DFT results

## 1T'-MoTe2, atomically thin sheet, N = 2 layers
PBE+D3(BJ) results
cleavage energy: 0.61 J/m2

## Ba3Tl2O5Br2 in #139
HSE06 results
computed least direct gap: 1.69 eV
density: 6.97 g/cm³
energy above competing phases: 23 meV/atom

## Y2C in #166, -3% [0001] uniaxial strain
r2SCAN results
resistivity times mean free path, ρλ (in the basal plane): 19.26 10⁻¹⁶ Ω m²
energy relative to the unstrained cell: 7.477 meV/atom
uniaxial stress, positive in tension: -3.542 GPa

## HfNiGe in F-43m
PBE results
lowest optical phonon at the zone centre (negative if imaginary): 190.5 cm⁻¹